Crystal; Symmetry; System; Functional; Result
CaGa2N2; R-3m; temperature: 300; PBEsol; "lattice thermal conductivity in its best direction at 300 K by the Boltzmann equation in PBEsol 22.31 W/(m K); mean lattice thermal conductivity with one isotope of each element at 300 K by the Boltzmann equation in PBEsol 22.03 W/(m K); share of the heat-carrying phonons' scattering that is by four-phonon collisions at 300 K by the Boltzmann equation in PBEsol 3.8 %; free path beyond which half of the heat is carried at 300 K by the Boltzmann equation in PBEsol 45.7 nm; lattice thermal conductivity along a at 300 K by the Boltzmann equation in PBEsol 22.31 W/(m K); lattice thermal conductivity along b at 300 K by the Boltzmann equation in PBEsol 22.31 W/(m K)"
Gd3InO6; R-3; -; r2SCAN; "free path beyond which half of the heat is carried at 300 K by the Boltzmann equation in r2SCAN 116.1 nm; share of the heat-carrying phonons' scattering that is by four-phonon collisions at 300 K by the Boltzmann equation in r2SCAN 3.0 %"
monoclinic Sr2Sn(OH)8; P21/c, monoclinic; (010) surface; r2SCAN+rVV10; surface energy 0.55 J/m2
monoclinic InNbO4; C2/m, monoclinic; (110) surface, O termination above O and In; r2SCAN; surface energy 0.82 J/m2
Au2Cd3; R-3m; -; r2SCAN+rVV10; theoretical band gap 0.00 eV
monoclinic Ta2RhS6; C2/m, monoclinic; -; r2SCAN+rVV10; "field gradient Vzz (Rh) 11.6 ×10²¹ V/m²; field gradient's asymmetry (Rh) 0.66; field gradient Vzz (Ta) -11.1 ×10²¹ V/m²; field gradient's asymmetry (Ta) 0.52; quadrupole coupling size (Ta) 852 MHz; highest NQR line (Ta) 177 MHz"
La3YSe8; Cm; -; WC; hole mass (harmonic mean over directions) 0.450 m_e
triclinic Hg2CdZnSeS3; P1, triclinic; -; HSE06; theoretical least direct gap 1.26 eV
Ag2Au6Sb; C2/m; -; r2SCAN; "permittivity at 633 nm (ε1) -16; permittivity at 633 nm (ε2) 16"
orthorhombic Rh6CuIn5; Cmmm, orthorhombic; -; r2SCAN; "shear modulus 74.8 GPa; Young's modulus 197 GPa; Poisson ratio 0.31; density 11 g/cm³; hydrostatic bulk modulus 175 GPa; universal anisotropy index 0.42"
monoclinic CaLaCrVO6; Pc, monoclinic; -; r2SCAN+U; "electron mass (along b) 3.9 m_e; electron mass (along a) 5.1 m_e"
orthorhombic RbLu2CuSeS3; Cmcm, orthorhombic; -; r2SCAN; "energy above hull 9 meV/atom; cohesive energy 4.88 eV/atom; density 6.06 g/cm³"